DFT results

Calculations on the Sn_Mg defect (next to 4 In and 8 Mg) in Mg6InAl [P4/mmm, No. 123] (1 in 24) with BLYP (remark: doubtful: it includes the strain energy of another functional's geometry) yield a substitutional energy of 0.3 eV.
Calculations on the C 1s photoelectron line of α-Ta2C with HSE06 yield a binding energy relative to the Fermi level of 282.65 eV.
Calculations on C20H14F2N2 [P21/c, No. 14] with r2SCAN+rVV10 yield an energy above the convex hull of 282 meV atom⁻¹, an E_coh of 5.29 eV per atom and a ρ_calc of 1.45 g cm⁻³.
Calculations on electrons in wurtzite-stannite Cu2ZnGeS4 [Pmn21] with HSE06 + SOC yield a maximum power factor divided by relaxation time at 300 K with a Seebeck coefficient magnitude of at least 100 μV/K of 1.9 ×10¹⁰ W/(m K² s) and a maximum power factor divided by relaxation time at 600 K with a Seebeck coefficient magnitude of at least 100 μV/K of 19 ×10¹⁰ W/(m K² s).
With r2SCAN+rVV10, we obtain for C22H22Cl2CuN2O8S2 [P-1] a saturation magnetisation μ_0M_s of 0.020 T.
With OFR2, we obtain for TaMoRu3Rh3 [P-6m2, No. 187] a formation energy per atom of -0.3 eV per atom.
Calculations on a neutral Rh vacancy in Ac3Al2RhO9 [P-3m1] (Rh-rich) with r2SCAN yield an unrelaxed defect formation energy of 6.01 eV.
With PBEsol, we obtain for Co6LiZnGa4 [I4/mmm, No. 139] (+0.5% biaxial strain in the (100) plane) a D(E) averaged from about 0.4 eV below to about 0.4 eV above EF of 0.907 states/eV per atom, an energy relative to the unstrained structure of 0.635 meV atom⁻¹ and an avg. in-plane stress (+ = tension) of 1.725 GPa.
Calculations on SrMg11Pd [C2/m] with r2SCAN yield a perceptual lightness L* of 91, an a* (CIELAB colour) of 0.00, a CIELAB b* of 0.00 and a CIELAB chroma C* of 1.
Calculations on Sc3PTe2 [C2/m, No. 12] with r2SCAN yield a NN Sc–P separation of 2.63 Å and a NN Sc–Te separation of 2.86 Å.
Calculations on Ni5ZnGa4 [P4/mmm, No. 123] with r2SCAN yield a width of the hyperbolic region of 0.00 eV and an average imaginary part of the interband relative permittivity (800–2500 nm) of 9.3.
Calculations on C14H17NO [P-1] with r2SCAN+rVV10 yield a N NQCC (absolute value) of 4.98 MHz and a highest zero-field quadrupole resonance frequency of the N nuclei of 4.76 MHz.
Calculations on DyFe4Si2 [Pnnm] (no spin) with r2SCAN yield an atomic volume of 13 Å³/atom.
Calculations on MgHgSn2P4 [I-4, No. 82] with HISS+SOC yield an atomic volume of 25 Å³/atom.
Calculations on cubic HoTl (110)/NaCl-type HgPo (110) with r2SCAN+rVV10 yield an interfacial work of separation of 1.86 J/m², a shortest interfacial contact distance of 2.98 Å and a contact potential of -0.667 eV.
With r2SCAN, we obtain for Hf7As4 [C2/m] an elastic modulus c11 of 221 GPa, an elastic modulus c12 of 99.2 GPa, an elastic modulus c13 of 117 GPa, an elastic modulus c22 of 229 GPa, an elastic modulus c23 of 111 GPa and an elastic modulus c33 of 198 GPa.
With r2SCAN+rVV10, we obtain for Eu2AtBr3 [P63mc, No. 186] a Vzz at the At nucleus of 9.29 ×10²¹ V/m² and an asymmetry parameter of the electric field gradient at At of 0.00.
Calculations on Co2RhNi3Cd6 [Immm] with SevenNet-l3i5 (machine-learned potential) yield a frequency of the lowest Γ-point optical mode (negative values denote imaginary frequencies) of 49.81 cm^-1.
Calculations on the Hf 4f photoelectron line of Hf5Ga3 [P63/mcm, No. 193] (reference: hafnium, in space group 194) with r2SCAN yield a binding energy relative to the Fermi level of 14.06 eV, a core-level binding energy shift of -0.14 eV, an initial-state shift of -0.12 eV and a core-level shift due to final-state effects of -0.02 eV.
Calculations on LiBC [P63/mmc] with r2SCAN yield a ρ_calc of 2.17 g cm⁻³, a decomposition energy (negative if stable) of -87 meV atom⁻¹ and an E_coh of 5.58 eV per atom.
With r2SCAN+D3, we obtain for Na3Li(SO4)2·6H2O [R3c] a theoretical band-gap energy of 6.0 eV.
Calculations on Y3Si2 [P4/mbm] with r2SCAN yield an elastic modulus c11 of 163 GPa, an elastic modulus c12 of 44.0 GPa, an elastic modulus c13 of 42.2 GPa, an elastic modulus c33 of 134 GPa, an elastic modulus c44 of 66.0 GPa and an elastic modulus c66 of 45.6 GPa.
Calculations on KNa(OH)2 [I4/mcm, No. 140] with r2SCAN yield a NN O–H separation of 0.96 Å, a NN Na–O separation of 2.27 Å and a NN K–O separation of 2.94 Å.
With HSE06+BSE, we obtain for C6H14N2 [P21/c] (+2.25% biaxial strain in the (001) plane) a binding energy Eb of the lowest-energy direct exciton of 1.304 eV, a lowest bright exciton energy of 4.506 eV and a refractive index at λ = 589 nm from the Bethe–Salpeter equation of 1.724.